Simulation summary

Ti2Ni2InSb (I-42d)
functional: DFT (r2SCAN)
hole conductivity effective mass (directional harmonic mean): 0.899 m0

Dy(IO3)3·2H2O (P-1, #2)
functional: r²SCAN+rVV10
bulk/shear modulus ratio: 1.60
longitudinal sound velocity v_L: 3.45 km s⁻¹
sound velocity v_T (shear mode): 2.02 km s⁻¹
Debye sound velocity v_D: 2.23 km s⁻¹
characteristic Debye temperature Θ: 289 K
minimum lattice thermal conductivity κ_min: 0.78 W/m·K

Nb1 O7 V2 (Pa-3, #205)
functional: r²SCAN+U
volume per atom: 16.7 Å3/atom

ordered SrS0.5Se0.5 (P4/mmm, #123)
functional: OFR2
volume per atom: 28.4 Å3/atom

Cl4 K1 Mn1 Rb1 (P21/m, #11)
functional: r²SCAN+U+rVV10 shifted to the HSE06 gap
refractive index along the b axis at 589 nm: 1.62
589 nm index of refraction with vibration direction approximately normal to (100): 1.64
refractive index at 589 nm at 6° to the c axis: 1.64

Al1 O6 V1 Y2 (P21/c, #14)
functional: r²SCAN+U
energy above the convex hull: 6 meV per atom
density ρ: 5.44 g/cm3

N4 Sc2 Sn3 (P-3m1, #164)
functional: r²SCAN+rVV10
enthalpy of formation: -0.75 eV per atom

LaAuSn (P63mc), (0001) surface, ending in La over Sn
functional: DFT (r2SCAN)
workfunction: 3.08 eV

La1 Mg1 Pt2 (R-3m, #166)
functional: DFT (r2SCAN)
stiffness matrix element C11: 150 GPa
stiffness matrix element C12: 65.2 GPa
stiffness matrix element C13: 75.9 GPa
stiffness matrix element C33: 116 GPa
stiffness matrix element C44: 37.7 GPa
stiffness matrix element C14: -0.9 GPa

rock-salt TiN, T/K = 600
functional: DFT (r2SCAN)
frequency at 50% cumulative lattice thermal conductivity: 165 cm-1
frequency at 90% cumulative lattice thermal conductivity: 215 cm-1

Au1 K3 Sn4 (Pmmn, #59), T/K = 300
functional: DFT (r2SCAN)
third- to second-order force ratio F_3/F_2 in percent at classical thermal displacements: 25
Γ_4ph as a percentage of Γ_total for heat-carrying phonons: 20
tunnelling contribution as a percentage of thermal conductivity: 13

Nd3 O7 Re1 (Cmcm, #63)
functional: hybrid DFT (HSE06)
remark: 4f moments left out
largest unsigned sphere-projected magnetic moment among rhenium sites: 0.90 μ_B

As1 Bi1 Ca2 O6 (Cmc21, #36), conduction-band electrons
functional: HSE06 with spin–orbit coupling
Seebeck coefficient (1e+18 cm⁻³ doping, 900 K): -683 μV K⁻¹
Seebeck coefficient (1e+19 cm⁻³ doping, 900 K): -485 μV K⁻¹
Seebeck coefficient (1e+20 cm⁻³ doping, 900 K): -287 μV K⁻¹
Seebeck coefficient (1e+21 cm⁻³ doping, 900 K): -91 μV K⁻¹

I1 K2 O6 Sc1 (R-3m, #166)
functional: DFT (r2SCAN)
density-of-states mass of conduction electrons: 2.4 m0
conduction-band effective DOS at 300 K: 9.5e+19 per cm³
energy offset of the second conduction band from the first: 1.14 eV
hole effective mass: 4.3 m0
hole density-of-states effective mass: 4.2 m0
effective density of states in the valence band at 300 K: 2.1e+20 per cm³

Ag1 Si3 Sr1 (I4mm, #107), +1.2% (110) biaxial strain
functional: r²SCAN+D3(BJ)
volume per atom: 19.6 Å3/atom

HfTi3 (P6/mmm)
functional: DFT (r2SCAN)
modulus of elasticity in shear: 63 GPa
elastic modulus (E): 157 GPa

alpha-Ga2O3 (R-3c), C on O's site
functional: r²SCAN with HSE06 band edges
ZPL (h⁺ capture at q = +2): 2.45 eV
relaxation energy for hole capture in charge state +2: 1.11 eV
average phonon energy for hole capture in charge state +2: 82 meV
HR factor S, lower limit (h⁺ capture, charge state +2): 13.6
classical energy barrier for hole capture by multiphonon emission at charge +2: 0.40 eV
free-to-bound emission peak (radiative hole capture, initial q = +2): 1.34 eV

Sr2B5O9(OH)·H2O (P1, #1)
functional: DFT (r2SCAN)
highest longitudinal piezoelectric constant e: 0.48 C/m²
effective d_33 along the optimum direction: 4.9 pC/N
largest shear piezoelectric modulus d: 6.8 pC/N
absolute value of the hydrostatic piezoelectric charge coefficient: 2.4 pC/N
longitudinal piezoelectric g constant maximised over direction: 70.8 mV m/N
highest thickness coupling coefficient k_t²: 2.5 %

C6 Hf1 Ti5 (C2/m, #12)
functional: DFT (r2SCAN)
DOS at the Fermi level (SOC included): 0.13 per eV per atom
cohesive energy E_c including the spin-orbit interaction: 7.21 eV per atom

Au3 Ba2 Bi1 Ga4 (P-4m2, #115)
functional: DFT (r2SCAN)
barium electric field gradient (V_zz): -4.17 ×10²¹ V/m²
(V_xx − V_yy)/V_zz at the Ba site: 0.53
magnitude of C_Q(Ba): 23.8 MHz
highest pure quadrupole resonance frequency of barium: 12.5 MHz
bismuth electric field gradient (V_zz): -55.3 ×10²¹ V/m²
(V_xx − V_yy)/V_zz at the Bi site: 0.00

Li4Sr3P4 (Immm)
functional: r²SCAN+rVV10
magnetic moment per atom: 0.00 μB/atom

Al1 Mg1 Pt1 (Pnma, #62), (001) surface, terminated by Mg over Pt
functional: DFT (r2SCAN)
surface energy per unit area: 1.41 J m-2

Ni9 V1 Zr2 (P4/mmm, #123)
functional: DFT (r2SCAN)
average Bader charge of Zr: 1.57 e
average Bader charge of V: 1.12 e
average Bader charge of Ni: -0.47 e

N3 W1 Y1 (C2/c, #15), T/K = 300
functional: DFT (r2SCAN)
a-axis lattice thermal conductivity of a single 100 nm grain: 4.1 W/m·K
lattice thermal conductivity along the b axis within a single 100 nm grain: 3.1 W/m·K
intragranular κ_lat along the c axis (grain size 100 nm): 6.7 W/m·K

brannerite-type CuV2O6 (C2/m)
functional: DFT (r2SCAN)
remark: elastically unstable
stiffness matrix element C44: -43.1 GPa
stiffness matrix element C55: 58.7 GPa
stiffness matrix element C66: 19.1 GPa
stiffness matrix element C15: -27.4 GPa
stiffness matrix element C25: -54.4 GPa
stiffness matrix element C35: -62.2 GPa

V2SnC MAX phase (P63/mmc, #194)
functional: DFT (r2SCAN)
density ρ: 7.14 g/cm3
energy above the lowest-energy combination of other phases: 44 meV per atom
E_coh per atom: 5.44 eV per atom
density of states at the Fermi energy: 0.56 per eV per atom

Nb1 P1 Si1 (P4/nmm, #129)
functional: PET-MAD-S 1.6 (machine-learned potential)
bulk modulus B: 153 GPa

Cl4 F2 K2 Os1 (I4/mmm, #139)
functional: r²SCAN+rVV10
volume per atom: 22.5 Å3/atom

Bi1 Pd12 Y3 (P4/mmm, #123)
functional: DFT (r2SCAN)
stiffness matrix element C11: 198 GPa
stiffness matrix element C12: 109 GPa
stiffness matrix element C13: 112 GPa
stiffness matrix element C33: 193 GPa
stiffness matrix element C44: 68.9 GPa
stiffness matrix element C66: 65.4 GPa

Au1 Mg8 Sn2 (Immm, #71)
functional: DFT (r2SCAN)
average Bader charge of Mg: 1.39 e
average Bader charge of Au: -4.59 e
average Bader charge of Sn: -3.28 e

Ag1 Ba1 Lu1 S1 Se2 (Cmcm, #63)
functional: r²SCAN+rVV10 shifted to the HSE06 gap
refractive index in the long-wavelength limit: 2.53
ε_∞: 6.40
refractive index at 589 nm: 2.69
birefringence in the long-wavelength limit: 0.053
birefringence at 589 nm: 0.074
threshold energy for direct absorption of 1 per micrometer: 2.73 eV

Y3Al5O12(110)/InAs(110) interface
functional: r²SCAN+rVV10
shortest film–substrate distance: 2.13 Å